{"formula": "Suzuki phase MgLi6Br8", "xc": "r2SCAN+rVV10", "unit cell volume [Å³]": 1290, "number of formula units Z": 4, "volume per atom [Å³]": 21.50}
{"formula": "Nb7Zr", "sg": "Im-3m", "xc": "r²SCAN", "unit cell volume [Å³]": 296.6, "number of atoms in the cell": 16}
{"formula": "NiPdCoFe", "sg": "Pmmm", "xc": "SevenNet-l3i5 (machine-learned potential)", "cell volume (Z = 1) [Å³]": 49.15, "volume per atom [Å³]": 12.29}
{"formula": "Mg3Hg4Se2Te5", "sg": "R3m", "xc": "r²SCAN", "volume of the unit cell (hexagonal axes) [Å³]": 1377, "number of atoms in the cell": 42}
{"formula": "Pt3AgCu4", "sg": "P2/m", "xc": "PBEsol", "unit cell volume (Z = 1) [Å³]": 108.5}
{"formula": "sodium trichloride", "sg": "Pnma", "xc": "r²SCAN", "conventional cell volume [Å³]": 381.6, "number of atoms in the cell": 16, "volume per atom [Å³]": 23.85}
{"formula": "In4SnSb2Se", "sg": "Aem2", "xc": "PBEsol", "cell volume [Å³]": 1078, "number of formula units Z": 4, "volume per atom [Å³]": 33.69}
{"formula": "Ta6Cr3Fe3C2", "sg": "Imm2", "xc": "PBE", "conventional cell volume (56 atoms) [Å³]": 745.4}
{"formula": "KScPb2Se6", "sg": "Amm2", "xc": "r²SCAN", "unit cell volume [Å³]": 668.6, "number of atoms in the cell": 20}
{"formula": "W4S3Se2Te3", "sg": "Pm", "xc": "r2SCAN+rVV10", "conventional cell volume [Å³]": 276.8, "number of formula units Z": 1}
{"formula": "Ca3As2O6", "sg": "R-3", "xc": "r²SCAN", "volume of the unit cell (hexagonal axes, 33 atoms) [Å³]": 460.7}
{"formula": "ordered Sn0.25Ge0.75", "sg": "P-4m2", "xc": "GFN1-xTB (tight binding)", "cell volume V (4 atoms) [Å³]": 104.3}